Simulation summary

Crystal & Symmetry & Method & Result \\
\hline
trigonal Cu2InScO4 & P-3m1, #164 & GGA-PBE & unit cell volume 108.4 Å³; number of formula units Z 1 \\
monoclinic IrRhAl4 & C2/m, #12 & r2SCAN meta-GGA & unit-cell volume (12 atoms) 167.6 Å³; volume per atom 13.97 Å³ \\